Calculations on B2Cs2NpO7 (space group C2/c, monoclinic) with r²SCAN yield a volume of the conventional unit cell (48 atoms) of 831.8 Å³. With SevenNet-l3i5 (machine-learned potential), we obtain for Mo3S6W (space group Pm, monoclinic) a conventional cell volume of 167.7 Å³ and a number of formula units Z of 1. With r2SCAN+rVV10, we obtain for wurtzite lithium bromide (space group P63mc, hexagonal) a volume of the unit cell (Z = 2) of 97.96 Å³. Calculations on MgAg2SiSe4 (space group I-42m) with BEEF-vdW yield a cell volume V of 423.2 Å³ and a number of atoms in the cell of 16. Calculations on Mo2Zr2S5Te3 (space group P3m1) with rVV10 yield a volume of the conventional unit cell of 280.1 Å³, a number of atoms in the cell of 12 and a volume per atom of 23.34 Å³. Calculations on AlInN3Y (space group Cm, monoclinic) with PET-OMAD-S (machine-learned potential) yield a unit cell volume of 340.2 Å³ and a number of formula units Z of 4. Calculations on CaLaIrZn (space group Amm2) with r²SCAN yield a volume of the conventional unit cell (8 atoms) of 196.6 Å³. With r2SCAN+U, we obtain for In7SnV8O28 (space group C2) a cell volume (88 atoms) of 1180 Å³ and a volume per atom of 13.41 Å³.